Computed values

Crystal & Symmetry & Method & Remark & Magnetic moment [μB per formula unit] \\
\hline
CuInF₆ & P4₂nm & HSE06 hybrid DFT & - & 0.00 \\
KPtGe & P213 & r2SCAN meta-GGA & - & 0.00 \\
Pu₂SbP & P4/mmm & PBEsol+SOC & another spin order may be lower & 9.22 \\
Ca₂SnO₄ & Fd-3m & HSE06 hybrid DFT & - & 0.00 \\